We ran DFT-r2SCAN on Al1 Eu1 H6 Na1 (space group F-43m, No. 216) and found that its CBM effective mass is 0.52 mₑ.
We ran r²SCAN+D3(BJ) on Br2 Fr1 K1 (space group R-3m, No. 166) and found that its CBM effective mass is 0.36 mₑ.
When Eu1 Mg2 Sb2 (space group P-3m1, No. 164) is calculated with r²SCAN+rVV10, the CBM effective mass is 0.30 mₑ.
When In6 Sn1 Te10 (space group C2, No. 5) is calculated with r²SCAN+rVV10, the CBM effective mass is 0.49 mₑ.
We ran r²SCAN+rVV10 on BaTe (barium telluride) (space group P63/mmc, No. 194) and found that its CBM effective mass is 0.46 mₑ.
We ran r²SCAN+rVV10 on C3H10BF4N (space group P21/m, No. 11) and found that its CBM effective mass is 1.10 mₑ.
When montroydite (HgO) (space group Pnma) (-0.8% uniaxial strain along [010]) is calculated with r²SCAN+D3(BJ), the CBM effective mass is 1.20 mₑ.
When defect chalcopyrite HgGa2Te4 (space group I-4) is calculated with r²SCAN+rVV10, the CBM effective mass is 0.17 mₑ.
When vacancy-ordered double perovskite potassium hexachlorotitanate is calculated with r²SCAN+rVV10, the CBM effective mass is 3.00 mₑ.
We ran r²SCAN+rVV10 on C8 Pb1 Si7 (space group P-4m2, No. 115) and found that its CBM effective mass is 0.33 mₑ.
We ran DFT-r2SCAN on Hf1 O6 Sb1 Sc1 (space group P312, No. 149) and found that its CBM effective mass is 0.85 mₑ.
When Cs1 Rb1 S3 Si1 (space group C2/m, No. 12) is calculated with r²SCAN+rVV10, the CBM effective mass is 1.20 mₑ.
We ran DFT-r2SCAN on F5 K1 Rb4 (space group I4/m, No. 87) and found that its CBM effective mass is 0.50 mₑ.
We ran r²SCAN+rVV10 on KAgCl4 (space group C2/c) and found that its CBM effective mass is 8.50 mₑ.
We ran revTPSS on Ag3 Au1 Se1 Te1 (space group R3, No. 146) (remark: doubtful: the gap is so narrow that the bands may be inverted) and found that its CBM effective mass is 0.20 mₑ.
When Ag2 Ba1 Ge1 S3 Te1 (space group P1, No. 1) is calculated with r²SCAN+rVV10, the CBM effective mass is 0.53 mₑ.
When C36H26N8 (space group P-1) is calculated with r²SCAN+rVV10, the CBM effective mass is 1.90 mₑ.
We ran DFT-r2SCAN on K2YF5 (potassium yttrium pentafluoride) (space group Pnma, No. 62) and found that its CBM effective mass is 0.56 mₑ.
When C20H8S2 (space group P21/c, No. 14) (3 GPa) is calculated with SCC-DFTB+LJ (tight binding), the CBM effective mass is 6.19 mₑ.
When As2 Ga1 In5 P4 (space group C2, No. 5) is calculated with GAM, the CBM effective mass is 0.04 mₑ.
We ran r²SCAN+rVV10 on Tl2Se3 (thallium(III) selenide) (space group C2/c, No. 15) and found that its CBM effective mass is 0.22 mₑ.
We ran DFT-PBEsol on Ca2 O1 S1 (space group R-3m, No. 166) and found that its CBM effective mass is 0.46 mₑ.
When 1T-platinum(IV) sulfide is calculated with rVV10, the CBM effective mass is 0.27 mₑ.
When a sheet of ZrTeS4 (space group C2/m) (1 layer) is calculated with rVV10 (remark: doubtful), the CBM effective mass is 0.23 mₑ.